Computed values

AMSET without the carriers' screening of phonons (r2SCAN's bands fitted to HSE06's, with spin-orbit coupling) predicts that chalcopyrite LiGaTe2 has a POP share of the total electron scattering rate at 900 K (pure crystal) of 86 %, a ratio of the maximum n-type power factor along the best axis to the worst-axis power factor at the same carrier concentration (AMSET, 900 K) of 1.7, an AMSET-calculated best-axis power factor (PF) at 900 K, maximized over electron concentration of 17.0 μW/(cm K²), an electrical conductivity σ calculated with AMSET for 10¹⁹ cm⁻³ electron doping at 900 K of 9 S/cm and a μn from AMSET at 900 K and 10¹⁹ electrons/cm³ of 6 cm2/V·s.